[r2SCAN] SnRu2LaP in P4/nmm, #129: absorption cross section per particle volume (C_abs/V) for a small sphere immersed in water, 400 to 700 nm = 17 μm²/μm³, absorption cross section per particle volume (C_abs/V) for a small sphere immersed in water, 700 to 1350 nm = 4.6 μm²/μm³